According to HSE06 + spin-orbit coupling, orthorhombic SbAsS3 (Pnma) has an intrinsic thermopower at 900 K of -539 μV/K.

According to r²SCAN + spin-orbit coupling, orthorhombic BaVN2 (Cmce) (remark: The undoped crystal's own electrons and holes change the coefficient by 10 μV/K or more up to 10¹⁸ per cm³ at 300 K, up to 10²⁰ at 600 K and up to 10²¹ at 900 K, and the second set's often at heavier doping and lower temperature too. Those values, of which some even have their sign reversed, hang on the gap, and on giving electrons and holes the same relaxation time. r2SCAN usually makes a gap too narrow) has a Seebeck coefficient S_c of the undoped material at 300 K of 76 μV/K, a Seebeck coefficient S_c of the undoped material at 600 K of 19 μV/K and a Seebeck coefficient S_c of the undoped material at 900 K of 3 μV/K.

At the r²SCAN + spin-orbit coupling level, orthorhombic Ca2ZnSb2 (Cmc21) (remark: The undoped crystal's own electrons and holes change the coefficient by 10 μV/K or more up to 10¹⁸ per cm³ at 600 K and up to 10¹⁹ at 900 K, and the second set's often at heavier doping and lower temperature too. Those values, of which some even have their sign reversed, hang on the gap, and on giving electrons and holes the same relaxation time. r2SCAN usually makes a gap too narrow. HSE06 gives these bands a gap of 0.49 eV) shows an intrinsic thermopower at 600 K of -43 μV/K and an intrinsic thermopower at 900 K of -43 μV/K.

At the r²SCAN + spin-orbit coupling level, rhombohedral ordered Cd0.8Zn0.2Se (R3m) (remark: The undoped crystal's own electrons and holes change the coefficient by 10 μV/K or more up to 10¹⁸ per cm³ at 900 K, and the second set's often at heavier doping and lower temperature too. Those values hang on the gap, and on giving electrons and holes the same relaxation time. r2SCAN usually makes a gap too narrow. HSE06 gives these bands a gap of 1.45 eV) shows an intrinsic thermopower at 600 K of -674 μV/K and an intrinsic thermopower at 900 K of -457 μV/K.

According to HSE06 + spin-orbit coupling, orthorhombic Rb2LiAlBi2 (Ibam) has a Seebeck coefficient S_c of the undoped material at 300 K of -376 μV/K and a Seebeck coefficient S_c of the undoped material at 600 K of -133 μV/K.

At the r²SCAN + spin-orbit coupling level, orthorhombic K2AgBi (Cmcm) (remark: The undoped crystal's own electrons and holes change the coefficient by 10 μV/K or more up to 10¹⁸ per cm³ at 900 K, and the second set's often at heavier doping and lower temperature too. Those values hang on the gap, and on giving electrons and holes the same relaxation time. r2SCAN usually makes a gap too narrow. HSE06 gives these bands a gap of 1.12 eV) shows an intrinsic thermopower at 600 K of -544 μV/K and an intrinsic thermopower at 900 K of -404 μV/K.

At the HSE06 + spin-orbit coupling level, ZnSnSbP (Cc) shows a S (undoped, highest-σ direction, 600 K) of -17 μV/K, a S (undoped, highest-σ direction, 900 K) of -22 μV/K, an undoped Seebeck coefficient along the second-best conducting direction at 600 K of -505 μV/K, an undoped Seebeck coefficient along the second-best conducting direction at 900 K of -332 μV/K, a S (undoped, third-best conducting axis, 600 K) of -567 μV/K and a S (undoped, third-best conducting axis, 900 K) of -388 μV/K.

According to r²SCAN + spin-orbit coupling, LaYZn2As2O2 (P4mm) (remark: The undoped crystal's own electrons and holes change the coefficient by 10 μV/K or more up to 10¹⁸ per cm³ at 900 K, and the second set's often at heavier doping and lower temperature too. Those values hang on the gap, and on giving electrons and holes the same relaxation time. r2SCAN usually makes a gap too narrow. HSE06 gives these bands a gap of 1.49 eV) has an intrinsic thermopower at 600 K of -264 μV/K and an intrinsic thermopower at 900 K of -153 μV/K.

At the HSE06 + spin-orbit coupling level, Ti2InC MAX phase shows a thermopower S (undoped, a direction, 600 K) of 13 μV/K, a thermopower S (undoped, a direction, 900 K) of 19 μV/K and a Seebeck coefficient S_c of the undoped material at 900 K of -12 μV/K.

According to HSE06 hybrid DFT, hexagonal HoAgSn (P63mc) has an intrinsic thermopower at 300 K of -10 μV/K, an intrinsic thermopower at 600 K of -20 μV/K and an intrinsic thermopower at 900 K of -26 μV/K.

At the HSE06 + spin-orbit coupling level, orthorhombic ScTaIr2Sb2 (Pmn21) shows a thermopower S (undoped, a direction, 600 K) of 428 μV/K, a thermopower S (undoped, a direction, 900 K) of 283 μV/K, a thermoelectric power of the undoped crystal parallel to the b axis at 600 K of -956 μV/K, a thermoelectric power of the undoped crystal parallel to the b axis at 900 K of -659 μV/K, a Seebeck coefficient S_c of the undoped material at 600 K of -275 μV/K and a Seebeck coefficient S_c of the undoped material at 900 K of -221 μV/K.

According to HSE06 + spin-orbit coupling, SrMg2BiSb (P3m1) has a thermopower S (undoped, a direction, 600 K) of -193 μV/K, a thermopower S (undoped, a direction, 900 K) of -184 μV/K, a Seebeck coefficient S_c of the undoped material at 600 K of 409 μV/K and a Seebeck coefficient S_c of the undoped material at 900 K of 303 μV/K.